Calculated properties

Task: estimate the GAM result for RuGe₂ in I4/mcm.
Answer: cell volume (Z = 4) 185.9 Å³

Task: estimate the r2SCAN meta-GGA result for face-centered cubic lead.
Answer: cell volume (4 atoms) 124.7 Å³

Q: What does DFT (PBEsol) give for NbP in Pnma?
A: The cell volume (Z = 4) is 126.7 Å³.

Q: What does Stillinger-Weber (force field) give for Hg₃Zn₃SeTe₅ in P3m1?
A: The cell volume (Z = 1) is 358.2 Å³.

Q: What does DFT (PBE) give for Ta₆SnSb in Pm3̄?
A: The cell volume is 149.8 Å³ and the number of atoms in the cell is 8.

Q: What does r2SCAN meta-GGA give for Ca₃RuCu₂ in I4₁/amd?
A: The cell volume is 4304 Å³, the number of atoms in the cell is 144 and the volume per atom is 29.89 Å³.

Q: What does EAM (force field) give for FeSi-type PtAl?
A: The cell volume (Z = 4) is 122.4 Å³.

Q: What does PET-MAD-S 1.6 (machine-learned potential) give for Ra₂TeF₂ in I4/mmm?
A: The cell volume (10 atoms) is 310.6 Å³.

Task: estimate the r²SCAN0 result for BeCl₂ (beryllium chloride) in I4̄3m.
Answer: cell volume (144 atoms) 7589 Å³

Q: What does EAM (force field) give for Co₃PtCu₃ in R3m?
A: The cell volume (hexagonal axes) is 250.3 Å³, the number of atoms in the cell is 21 and the volume per atom is 11.92 Å³.

Task: estimate the PET-OMat-S (machine-learned potential) result for Lu₃PbC in Pm3̄m.
Answer: cell volume (Z = 1) 109.4 Å³ and volume per atom 21.88 Å³

Q: What does DFT (PBEsol) give for W2Mo5 in I4/mmm?
A: The cell volume (14 atoms) is 216.1 Å³.

Task: estimate the DFT (PBEsol) result for BaHfN₂ in P4/nmm.
Answer: cell volume 140.0 Å³ and number of atoms in the cell 8

Q: What does r2SCAN meta-GGA give for NdRh₃B₂ in P6/mmm?
A: The cell volume (Z = 1) is 80.58 Å³.

Task: estimate the BEEF-vdW result for Mn₄AuC₂As in P6̄m2.
Answer: cell volume (8 atoms) 94.72 Å³

Task: estimate the HSEsol result for Mg5Se4S in I-4m2.
Answer: cell volume (20 atoms) 502.6 Å³

Task: estimate the PET-OMAD-S (machine-learned potential) result for zinc-blende gallium antimonide.
Answer: cell volume (8 atoms) 228.1 Å³

Task: estimate the r²SCAN+SOC result for CaMgSn in P4/nmm.
Answer: cell volume (Z = 2) 164.7 Å³

Task: estimate the DFT (PBEsol) result for SrScCuSSe₂ in Cmcm.
Answer: cell volume (24 atoms) 499.8 Å³

Q: What does DFT (PBEsol) give for Pb₅Sn₃Se₈ in R3̄m?
A: The cell volume (hexagonal axes) is 1326 Å³, the number of atoms in the cell is 48 and the volume per atom is 27.62 Å³.

Q: What does r2SCAN meta-GGA give for AlSi in I4/mmm?
A: The cell volume (8 atoms) is 124.3 Å³.

Q: What does DFT-LDA give for ordered GaP₀.₅As₀.₅ in Pmn2₁?
A: The cell volume is 167.3 Å³ and the number of atoms in the cell is 8.

Q: What does HSE06 hybrid DFT give for SrCaAg2 in Fm-3m?
A: The cell volume is 461.1 Å³ and the number of formula units Z is 4.

Task: estimate the r2SCAN meta-GGA result for CrCoAl₅ in P4/mmm.
Answer: cell volume (Z = 1) 103.7 Å³

Q: What does DFT (PBEsol) give for Mo₃V in Cmcm?
A: The cell volume is 235.9 Å³ and the number of formula units Z is 4.

Q: What does DFT (PBEsol) give for ZnLaRu₂Ge₂ in P4mm?
A: The cell volume is 113.1 Å³, the number of atoms in the cell is 6 and the volume per atom is 18.85 Å³.

Q: What does r2SCAN meta-GGA give for InGaTiO5 in Pnma?
A: The cell volume is 350.1 Å³ and the number of formula units Z is 4.

Q: What does DFT (PBEsol) give for Ge₄SSe₂Te in I4̄2m?
A: The cell volume is 418.8 Å³ and the number of formula units Z is 2.

Task: estimate the PET-OMat-S (machine-learned potential) result for CoAuAl₂ in Fm3̄m.
Answer: cell volume 225.0 Å³, number of atoms in the cell 16 and volume per atom 14.06 Å³

Task: estimate the OFR2 result for V₂Ga in I4/mmm.
Answer: cell volume 80.98 Å³ and number of formula units Z 2

Task: estimate the PET-OMat-S (machine-learned potential) result for Co₂P (dicobalt phosphide) in Pnma.
Answer: cell volume 128.5 Å³ and number of formula units Z 4

Task: estimate the r²SCAN+rVV10 result for CaNiCo2O6 in C2/m.
Answer: cell volume (Z = 2) 218.0 Å³